Simulation summary

crystal & symmetry & system & functional & remark & result \\
\hline
Cu$_{2}$BiSbS$_{2}$Cl$_{4}$ & Amm2, #38 & - & PET-MAD-S 1.6 (machine-learned potential) & - & volume 21.9 Å³/atom \\
(01-11) Sr$_{5}$Nb$_{4}$O$_{15}$ surface & P-3c1, #165 & outermost layer SrO$_{2}$ (out of SrO$_{3}$), subsurface O (out of SrO$_{3}$) and O, from the bulk band edges & r2SCAN & - & surface ionization potential (IP) 5.53 eV \\
Ta6Ir2Pt5Sn7 & C2 & - & r2SCAN & - & magnetic moment per atom 0.00 μB/atom \\
Ba$_{2}$Yb(BO$_{3}$)$_{2}$Cl & P2$_{1}$/m, #11 & - & r2SCAN & - & shear elastic modulus 33.8 GPa; Young modulus 88.4 GPa; transverse contraction ratio 0.31; calculated density 5.29 g/cc; incompressibility K 71.9 GPa; A$_{U}$ 1.7 \\
L12 Pt$_{3}$Zn & Pm-3m, #221 & - & r2SCAN & - & unscreened plasma energy ħω_pl 6.6 eV; RMS Fermi speed 0.51 ×10⁶ m/s; Fermi-level density of states g(E$_{F}$) summed over spin 0.94 per eV per atom; total e–ph coupling constant 0.55; transport electron-phonon coupling constant 0.58; phonon energy ħω where cumulative λ$_{tr}$(ω) reaches λ$_{tr}$/2 11 meV \\
Sr$_{2}$ScO$_{3}$ & Immm, #71 & - & r2SCAN & - & compression modulus 114 GPa \\
AsTeSe$_{4}$ & C2/m, #12 & - & r2SCAN+rVV10 & - & volume-normalized absorption cross section of a small nanosphere in water (400–700 nm) 5.3 μm²/μm³; volume-normalized absorption cross section of a small nanosphere in water (700–1350 nm) 2.6 μm²/μm³ \\
MgZrSn & - & slab cut parallel to the (001) plane, about 8 Å thick, orientation given in the ordered crystal's axes, with lead in place of the outermost tin & LDA & - & work function φ 4.38 eV \\
Be$_{2}$Al$_{2}$Si$_{2}$P$_{5}$N & P1, #1 & ε_[100] = -1.2%, uniaxial & r2SCAN & - & lowest optical-branch frequency at the BZ center (negative for an imaginary mode) 131.1 cm⁻¹ \\
RaSnS$_{2}$ & P2$_{1}$/c, #14 & - & r2SCAN+rVV10 & - & number of electrons in occupied 5s states per Sn atom 1.7; DOS-weighted average of E − E$_{VBM}$ over occupied Sn 5s states -5.36 eV; number of electrons in occupied 5p states per Sn atom 2.0; number of electrons in occupied 3p states per S atom 5.0; DOS-weighted average of E − E$_{VBM}$ over occupied S 3p states -1.97 eV \\
CaPdAl$_{9}$ & P6$_{3}$/mmc, #194 & - & r2SCAN & - & bulk resistivity times mean free path along the axis where the product is largest 19.1 ×10⁻¹⁶ Ω m² \\
Sr(H2PO2)2 & C2/c & (110) surface, ending in H over half a plane of O and P & r2SCAN+rVV10 & - & surface formation energy 0.38 J m⁻² \\
(0 1 -1) Cu$_{3}$Fe$_{4}$V$_{6}$O$_{24}$ surface & P1, #1 & outermost layer O, subsurface a half-occupied layer of Cu$_{2}$O$_{2}$ and VO, from the bulk band edges & r2SCAN+U & - & surface ionization potential (IP) 6.87 eV \\
B2NP & I-42d & - & r2SCAN & - & lowest optical-branch frequency at the BZ center (negative for an imaginary mode) 412.2 cm⁻¹; isotropic average of the lattice thermal conductivity tensor at 300 K 185.3 W/(m·K); κ$_{ph}$(300 K) perpendicular to the c axis 191.2 W/(m·K); lattice thermal conductivity in the c direction at 300 K 173.5 W/(m·K); lattice thermal conductivity (κ$_{xx}$ + κ$_{yy}$ + κ$_{zz}$)/3 at 300 K with one isotope per element 200.0 W/(m·K) \\
U$_{4}$Ir$_{7}$Be$_{6}$ & Im-3m, #229 & - & r2SCAN & - & magnetic moment per atom 0.00 μB/atom \\
LaInOSe$_{2}$ & P4/nmm, #129 & - & HSE06 & - & volume 22.9 Å³/atom \\
HfZrAuN & Cmcm & - & r2SCAN & - & DOS(E$_{F}$) 0.28 per eV per atom \\
RbIn & R-3m & - & r2SCAN+rVV10 & - & ΔH$_{f}$ -0.16 eV/atom \\
FeUCl6 & C2/m & - & r2SCAN+U+rVV10 & - & Fe local moment 3.61 μ_B; U local moment -1.86 μ_B \\
PuPt$_{2}$ & Fd-3m, #227 & - & r2SCAN & - & imaginary part of the interband dielectric function at 0.5 eV 70; imaginary part of the interband dielectric function at 0.75 eV 55; imaginary part of the interband dielectric function at 1 eV 49; imaginary part of the interband dielectric function at 1.25 eV 38; imaginary part of the interband dielectric function at 1.5 eV 26; imaginary part of the interband dielectric function at 2 eV 23 \\
Ba2CrF6 & P21/c & - & r2SCAN+U & - & electron effective mass for density of states calculations 24 mₑ; effective density of states in the conduction band at 300 K 2.9e+21 cm^-3; gap to the next-higher conduction band in the same spin channel 0.00 eV; m$_{dh}$* 31 mₑ; effective density of states in the valence band at 300 K 4.3e+21 cm^-3; valence-band separation E$_{v1}$ − E$_{v2}$ within the VBM spin channel 0.00 eV \\
ZnMnSi$_{2}$O$_{6}$ & C2/c, #15 & at T = 300 K & r2SCAN+U & - & upper cut-off frequency enclosing 50% of the integrated spectral thermal conductivity κ(ω) 72 cm⁻¹; upper cut-off frequency enclosing 90% of the integrated spectral thermal conductivity κ(ω) 283 cm⁻¹ \\
barium uranate & Pbcm, #57 & - & r2SCAN & - & average vibrational frequency of the barium atoms 96 cm⁻¹; average vibrational frequency of the uranium atoms 162 cm⁻¹; average vibrational frequency of the oxygen atoms 358 cm⁻¹ \\
strontium yttrium oxide & Fd-3m, #227 & Cl on the O site, growth conditions giving the lowest defect formation energy & r2SCAN with HSE06 band edges & further charges may be stable & formation energy ΔE$_{f}$ with the Fermi level at the center of the bandgap -0.33 eV \\
ScMnCo$_{4}$ & F-43m, #216 & - & PBEsol & - & single-crystal elastic constant C44 77.57 GPa; highest Γ-point phonon frequency of the simulation cell 382.3 cm⁻¹; highest spin moment of any atom 3.536 μ_B; polycrystalline Poisson's ratio ν (Hill average) 0.341; polycrystalline P-wave velocity 5.718 km s⁻¹; transverse elastic wave velocity in the polycrystal 2.812 km s⁻¹ \\
Mn10Ge3Si3 & P-62m & - & r2SCAN+DMFT at 600 K with a fixed double counting, paramagnetic, from the conductivity under 0.5 eV & - & plasma energy from the DMFT conductivity integrated up to 0.5 eV 3.55 eV \\
Ba$_{2}$CoS$_{3}$ & Pnma, #62 & - & r2SCAN & - & calculated density 4.50 g/cc; cohesive energy 4.73 eV/atom \\
ScNbC$_{2}$ & P6$_{3}$/mmc, #194 & W on the Sc site, 1 in every 8 substituted & r2SCAN & - & energy of substitution 0.76 eV \\
amorphous Ta2O5 & - & H on O's site, mean over sites & HSE06 & this method missed its lab check; a learned potential made the glass; only 1 of 6 sites gave a value & vertical transition level (+1 → 0) relative to the valence band maximum 4.72 eV; energy separation from the vertical +1 → 0 level up to the conduction band edge 0.16 eV \\
BaGeO$_{3}$(001) (P2$_{1}$2$_{1}$2$_{1}$) on top of Ba$_{2}$ZrO$_{4}$(001) (I4/mmm) & - & - & r2SCAN+rVV10 & - & ideal work of separation (W$_{sep}$) 0.549 J m⁻²; d$_{min}$ (film–substrate) 2.62 angstrom; interface dipole potential step ΔV 0.384 eV \\
(0 1 0) zinc metatitanate surface & Cmc2$_{1}$, #36 & thickness t = 13.7 Å & rigid-ion Morse (force field) & - & surface formation energy 1.38 J m⁻² \\
RbTlCuBr6 & P1 & - & r2SCAN+U+rVV10 & - & energy above the convex hull 47 meV atom⁻¹; calculated density 4.67 g/cc; DFT+SOC formation energy -0.818 eV/atom \\